Simulation summary

Q: What does r²SCAN shifted to the HSE06 gap give for InTaO4 (I41md)?
A: The refractive index in the long-wavelength limit is 2.08, the ε_∞ is 4.32, the optical constant n at 589 nm is 2.13, the long-wavelength refractive-index anisotropy is 0.102, the Δn(589 nm) is 0.107 and the Abbe number is 31.

Task: estimate the r2SCAN meta-GGA result for hexagonal dicalcium stannide (P63/mmc).
Answer: free-carrier plasma frequency 1.47 eV, √⟨v_F²⟩ 5.19 ×10⁵ m/s, resistivity–mean free path product (ρλ) 123 ×10⁻¹⁶ Ω m², minimum unscreened plasma frequency 1.43 eV, largest principal value of ω_p 1.52 eV and ρλ along the most favorable axis 120 ×10⁻¹⁶ Ω m²

Q: What does r²SCAN+rVV10 with HSE06 band edges give for Ge on As's site in LiBaAs (P-6m2)?
A: The emission FWHM at 300 K for hole capture in charge state -1 is 0.26 eV.

Task: estimate the r2SCAN meta-GGA result for tetragonal C12H16AgBF4N4O2 (P-4).
Answer: n_o 1.520 and refractive index for polarisation parallel to the c-axis 1.578

Q: What does r2SCAN meta-GGA give for Ti2ON2 (P1)?
A: The energy offset between the first and second valence bands is 0.01 eV.

Q: What does DFT-LDA give for the (110) face of orthorhombic CsPSSe2 (Immm) (t_film = 17.0 Å)?
A: The CBM depth below vacuum is 3.47 eV.

Task: estimate the r2SCAN meta-GGA result for Ca11Pd4In9 (Cmmm).
Answer: free-carrier plasma frequency 3.24 eV, √⟨v_F²⟩ 4.25 ×10⁵ m/s, resistivity–mean free path product (ρλ) 21.8 ×10⁻¹⁶ Ω m², minimum unscreened plasma frequency 2.34 eV, largest principal value of ω_p 4.12 eV and ρλ along the most favorable axis 16.3 ×10⁻¹⁶ Ω m²

Q: What does r²SCAN+U+rVV10 give for MnSb2F8 (C2/m) (remark: has imaginary modes)?
A: The most negative vibrational frequency of the lattice is -19 1/cm, the highest phonon frequency ω_max is 589 1/cm and the highest LO phonon frequency at Γ is 589 1/cm.

Q: What does r²SCAN+rVV10 give for monoclinic C12H8CdI2N4O (P21)?
A: The electron effective mass at 16° from the normal to the ab plane is 1.7 mₑ, the conduction-band effective mass at 16° from the a axis is 6.5 mₑ and the electron effective mass along [010] is 38 mₑ.

Task: estimate the r2SCAN meta-GGA result for cubic copper thiochromite (Fd-3m).
Answer: average QTAIM atomic volume of Cu 13.3 Å3, average QTAIM atomic volume of Cr 9.4 Å3 and average QTAIM atomic volume of S 21.7 Å3

Task: estimate the HSE06 hybrid DFT result for Y_Sn-F_O in romarchite (stannous oxide) (remark: F_O–Y_Sn(0) has rearranged away from the named sites).
Answer: binding energy of the complex for n-type limit, E_F = E_c (energy released on pairing) 0.77 eV and binding energy of the complex for neutral pair from neutral constituents (energy released on pairing) 0.77 eV

Task: estimate the r2SCAN meta-GGA result for Ag4P2S7 (C2/c).
Answer: calculated minimum vertical gap between the valence and conduction bands 2.20 eV